DFT results

Formula  Symmetry  Method  Bulk modulus [GPa]
Sc2GeSe  Pmmn  r²SCAN  80